AlFeNb (space group #38) / DFT (r2SCAN) / root mean square Fermi velocity 2.02 10⁵ m/s / plasma frequency ω$_{p}$ along a 1.94 eV / plasma frequency ω$_{p}$ along b 1.98 eV / ω$_{p}$ (E ∥ c) 2.18 eV
CdIrSc$_{2}$ (space group #123) / DFT (r2SCAN) / root mean square Fermi velocity 5.03 10⁵ m/s / plasma frequency ω$_{p}$ along a 3.56 eV / plasma frequency ω$_{p}$ along b 5.07 eV / ω$_{p}$ (E ∥ c) 3.72 eV